Computed values

Formula; Symmetry; Method; Result
titanium monoboride; P2_1/m; r2SCAN; "cell volume 42.32 Å³; number of atoms in the cell 4"
Cd3Hg2S4Se; I-4m2; PBEsol; "cell volume 515.0 Å³; number of formula units Z 2; volume per atom 25.75 Å³"